{"formula": "Na2BaSnCl6", "sg": "#146", "xc": "PET-OMAD-S (machine-learned potential)", "min. optical phonon freq. at Γ (imag. as negative) [1/cm]": 57.87}
{"formula": "LaPtIn3", "sg": "#107", "case": "biaxially strained by +1% in the (001) plane", "xc": "HSE06", "min. optical phonon freq. at Γ (imag. as negative) [1/cm]": 35.33}
{"formula": "CaZnAl", "sg": "#166", "xc": "r²SCAN", "formation energy [eV/atom]": -0.34}
{"formula": "Li6Sr3Nb2O11", "sg": "#51", "xc": "r²SCAN", "m_e* [m0]": 2.80}
{"formula": "Ti4Al2CN", "sg": "#164", "xc": "r²SCAN", "absorptive part of the interband relative permittivity at 3 eV": 14, "absorptive part of the interband relative permittivity at 5 eV": 15}
{"formula": "C11H4Cl2F3N5O3S4", "sg": "#2", "xc": "r2SCAN+rVV10", "atomic volume [A^3/atom]": 13.0}
{"formula": "scandium monoxide(010) surface", "sg": "#59", "case": "ScO termination above O and, on the other side, O termination above Sc", "xc": "r²SCAN", "mean surface energy γ [J m-2]": 1.14, "mean direction-averaged surface stress (tensile positive) [N/m]": -0.5}
{"formula": "K2CaCdAs2", "sg": "P-4m2", "xc": "r2SCAN+rVV10 shifted to the HSE06 gap", "long-wavelength refractive index": 2.68, "high-frequency dielectric constant ε_∞": 7.20, "real part of the complex refractive index at 589 nm": 3.12, "long-wavelength Δn": 0.094, "refractive-index anisotropy at 589 nm": 0.095, "photon energy hν at the 1 per micron onset of direct absorption [eV]": 1.44}
{"formula": "Ca4ZnO5", "sg": "#79", "xc": "r2SCAN shifted to the HSE06 gap", "long-wavelength refractive index": 1.88, "high-frequency dielectric constant ε_∞": 3.54, "real part of the complex refractive index at 589 nm": 1.92, "long-wavelength Δn": 0.011, "refractive-index anisotropy at 589 nm": 0.011, "Abbe number": 37}
{"formula": "silver permanganate", "sg": "#14", "case": "N-for-O substitution (N_O), at (0.42, 0.62, 0.84) on a 4e lattice site", "xc": "r2SCAN with HSE06 band edges", "remark": "further charges may be stable", "double donor level (2+/+) above E_v [eV]": 0.54, "double donor level (2+/+) below E_c [eV]": 0.90, "transition level (+/-) above E_v [eV]": 0.97, "transition level (+/-) below E_c [eV]": 0.46}
{"formula": "ordered Ba1.5Sr0.5CaWO6", "sg": "#1", "xc": "r²SCAN", "density [g/cm³]": 6.48}
{"formula": "MgSnO3", "sg": "R3c", "case": "Mg vacancy, in the growth that favours it most", "xc": "r2SCAN with HSE06 band edges", "formation energy at the VBM for charge state +3 [eV]": 2.20, "formation energy at the VBM for charge state +2 [eV]": 2.78, "formation energy at the VBM for charge state -1 [eV]": 6.08, "formation energy at the VBM for charge state -2 [eV]": 8.19}